{"compound": "Sb3Te3O", "space_group": "P63/m", "method": "r2SCAN", "unit-cell volume (Z = 2) [Å³]": 429.8}
{"compound": "cubic perovskite CsCdBr3", "space_group": "Pm-3m, no. 221", "method": "HSEsol", "unit-cell volume [Å³]": 163.6, "number of atoms in the cell": 5, "volume per atom [Å³]": 32.73}
{"compound": "ScGe", "space_group": "Pm-3m, no. 221", "method": "PBE", "unit-cell volume (Z = 1) [Å³]": 39.00}
{"compound": "Ni4Pd6Te", "space_group": "P4/mmm, no. 123", "method": "r2SCAN", "unit-cell volume [Å³]": 162.0, "number of formula units Z": 1}
{"compound": "Rb2NaYbBr6", "space_group": "Fm-3m, no. 225", "method": "r2SCAN+rVV10", "unit-cell volume [Å³]": 1354, "number of formula units Z": 4}
{"compound": "Sr5Ag2Sn", "space_group": "I4/mcm", "method": "r2SCAN", "unit-cell volume [Å³]": 1157, "number of formula units Z": 4}
{"compound": "Ta2MnPd9", "space_group": "P4/mmm, no. 123", "method": "PET-OMat-S (machine-learned potential)", "unit-cell volume [Å³]": 185.8, "number of formula units Z": 1, "volume per atom [Å³]": 15.49}
{"compound": "Hf2ZrTiSe8", "space_group": "I-42m, no. 121", "method": "PBEsol", "unit-cell volume [Å³]": 550.3, "number of formula units Z": 2}
{"compound": "Gd(OH)Se", "space_group": "P21/m, no. 11", "method": "r2SCAN+rVV10", "unit-cell volume [Å³]": 136.7, "number of formula units Z": 2, "volume per atom [Å³]": 17.09}
{"compound": "HfTiSe2Te2", "space_group": "Pm, no. 6", "method": "rVV10", "unit-cell volume (6 atoms) [Å³]": 161.8}
{"compound": "TlSb3S5", "space_group": "P21/c, no. 14", "method": "r2SCAN+rVV10", "unit-cell volume [Å³]": 928.1, "number of atoms in the cell": 36}
{"compound": "EuBi2O4Br", "space_group": "P4/mmm", "method": "PET-OMat-S (machine-learned potential)", "unit-cell volume [Å³]": 147.7, "number of atoms in the cell": 8}
{"compound": "Ag3AuSe2", "space_group": "R-3m, no. 166", "method": "HSE06", "unit-cell volume (hexagonal axes) [Å³]": 541.4, "number of formula units Z": 3}
{"compound": "PdNiO2", "space_group": "R-3m, no. 166", "method": "r2SCAN", "unit-cell volume (hexagonal axes) [Å³]": 126.7, "number of atoms in the cell": 12}
{"compound": "Nb4NiSi", "space_group": "P4/mcc, no. 124", "method": "SevenNet-0 (machine-learned potential)", "unit-cell volume [Å³]": 194.5, "number of formula units Z": 2}
{"compound": "BaGa2Sn3", "space_group": "P6/mmm", "method": "optB88-vdW", "unit-cell volume [Å³]": 180.3, "number of formula units Z": 1}
{"compound": "GeSnS3Te", "space_group": "P3m1, no. 156", "method": "HSE06+D3(BJ)", "unit-cell volume (6 atoms) [Å³]": 130.0}
{"compound": "Si2GeN4", "space_group": "P1, no. 1", "method": "LDA", "unit-cell volume (Z = 4) [Å³]": 305.1}
{"compound": "InCuAl2O4", "space_group": "P-6m2, no. 187", "method": "PBEsol", "unit-cell volume (Z = 1) [Å³]": 86.77}
{"compound": "Sn2SiGeO8", "space_group": "Immm", "method": "PBE", "unit-cell volume [Å³]": 259.2, "number of atoms in the cell": 24}
{"compound": "SbAl2NP2", "space_group": "I-4m2, no. 119", "method": "PET-OMAD-S (machine-learned potential)", "unit-cell volume (12 atoms) [Å³]": 217.8, "volume per atom [Å³]": 18.15}
{"compound": "Sr3Li2Fe2O5Se2", "space_group": "I4/mmm", "method": "PET-OMat-S (machine-learned potential)", "unit-cell volume [Å³]": 445.8, "number of formula units Z": 2, "volume per atom [Å³]": 15.92}
{"compound": "alpha-alane (AlH3)", "method": "r2SCANh", "unit-cell volume (hexagonal axes, Z = 6) [Å³]": 199.7}
{"compound": "PdFeTe2Se2", "space_group": "P2/m, no. 10", "method": "PBEsol", "unit-cell volume (6 atoms) [Å³]": 125.2, "volume per atom [Å³]": 20.86}
{"compound": "Sc3TaC2", "space_group": "R-3m, no. 166", "method": "r2SCAN", "unit-cell volume (hexagonal axes) [Å³]": 291.4, "number of atoms in the cell": 18}
{"compound": "monoclinic LiBO2", "method": "PBE", "unit-cell volume (Z = 4) [Å³]": 158.1}
{"compound": "cubic perovskite KZnF3", "method": "SevenNet-l3i5 (machine-learned potential)", "unit-cell volume [Å³]": 70.30, "number of formula units Z": 1}
{"compound": "NiAl3SiN5", "space_group": "P2221, no. 17", "method": "r2SCAN", "unit-cell volume [Å³]": 410.0, "number of formula units Z": 4}
{"compound": "PdPbSn", "space_group": "Cmce", "method": "r2SCAN", "unit-cell volume [Å³]": 561.6, "number of formula units Z": 8, "volume per atom [Å³]": 23.40}
{"compound": "Ta2O5", "space_group": "C2/m", "method": "r2SCAN", "unit-cell volume (Z = 2) [Å³]": 193.3}
{"compound": "Y3Rh2Zn3", "space_group": "P-62m, no. 189", "method": "PET-OMAD-S (machine-learned potential)", "unit-cell volume [Å³]": 157.7, "number of atoms in the cell": 8}
{"compound": "Ni6SiGa", "space_group": "P4/mmm, no. 123", "method": "r2SCAN+rVV10", "unit-cell volume [Å³]": 85.13, "number of formula units Z": 1, "volume per atom [Å³]": 10.64}